{"compound": "Cu1 Fe2 O3", "space_group": "No. 160", "method": "r2SCAN+U", "unit cell volume (hexagonal axes, Z = 3) [Å³]": 201.8, "volume per atom [Å³]": 11.21}